Calculations on Zn3Rh5 (Cmmm) with DFT-r2SCAN yield a volume of the unit cell of 216.8 Å³, a number of atoms in the cell of 16 and a volume per atom of 13.55 Å³.
Calculations on Ag17Cu23 (P1) with revTPSS yield a unit-cell volume (40 atoms) of 546.4 Å³.
With DFT-r2SCAN, we obtain for Rh6NbMg5 (Cmmm) a unit-cell volume (Z = 2) of 358.1 Å³ and a volume per atom of 14.92 Å³.
Calculations on Pd3RhSi8 (Pm-3m) with DFT-r2SCAN yield a conventional cell volume (12 atoms) of 186.7 Å³.
Calculations on NbTiO4 (Cmmm) with DFT-PBEsol yield a volume of the unit cell of 132.2 Å³, a number of formula units Z of 2 and a volume per atom of 11.02 Å³.
With DFT-HSE06, we obtain for L12 Pd3Ti (Pm-3m) a unit cell volume (4 atoms) of 58.67 Å³.
Calculations on CdBiO2Cl (Amm2) with r²SCAN+rVV10 yield a volume of the unit cell (Z = 2) of 187.6 Å³.
With r²SCAN+rVV10, we obtain for Ga2Au (Fm-3m) a conventional cell volume (Z = 4) of 223.6 Å³.
With TM, we obtain for SnAl2Se (I-42d) a unit cell volume (16 atoms) of 420.8 Å³.
Calculations on BiPdK3 (Cmcm) with DFT-r2SCAN yield a unit-cell volume of 746.4 Å³ and a number of formula units Z of 4.
Calculations on InGaMgO4 (R3m) with HISS yield a unit-cell volume (hexagonal axes, 21 atoms) of 239.1 Å³.
Calculations on Hg2La (P6/mmm) with WC yield a volume of the unit cell (Z = 1) of 75.97 Å³ and a volume per atom of 25.32 Å³.
Calculations on Au2Sr (Imma) with DFT-r2SCAN yield a volume of the conventional unit cell of 296.5 Å³ and a number of formula units Z of 4.
With GFN1-xTB (tight binding), we obtain for In3BN4 (Pm) a unit cell volume (8 atoms) of 114.2 Å³ and a volume per atom of 14.27 Å³.
Calculations on Sn2GeN4 (I-42d) with MACE-MPA-0 (machine-learned potential) yield a unit cell volume of 390.3 Å³ and a number of atoms in the cell of 28.
Calculations on Ru5MgSc6 (Immm) with DFT-r2SCAN yield a unit cell volume (Z = 2) of 408.7 Å³.